DFT results

crystal	symmetry	system	functional	result	observed
rhombohedral AgNbO3	No. 148	-	DFT-r2SCAN	ρ 6.12 g/cm3; E_coh 5.65 eV/atom	AgNbO3 (perovskite type): density 6.782 g/cm³ (X-ray cell volume)
α-Mg2C3	-	+4.5% [001]/[010] shear strain	DFT-PBEsol	theoretical minimum vertical band gap 2.605 eV	-
Tl9BiTe6	I4/m	(001) surface	r²SCAN+rVV10	VBM depth below vacuum 4.53 eV	-
tetragonal AgTlS2	No. 122	-	DFT-HSE06	volume per atom 25.7 Å^3/atom	-